Simulation summary

We ran r2SCAN meta-GGA on MnCoP6 in C2/m and found that its a-axis lattice constant is 10.99 Å, its lattice parameter b is 7.777 Å and its c is 7.842 Å. We ran r2SCAN+rVV10 on Tl2SmP2S7 in C2/c (remark: 4f levels left out) and found that its hull distance is 0.0 meV per atom, its ρ is 4.70 g cm⁻³ and its spin-orbit-corrected formation energy per atom is -0.876 eV/atom. We ran r2SCAN+U on MnOF2 in P21/c, No. 14 and found that its hull distance is 124 meV per atom and its ρ is 3.44 g cm⁻³. We ran r2SCAN meta-GGA on Cu3FeS8 in R-3, No. 148 and found that its net magnetization is 0.00 μ_B/atom.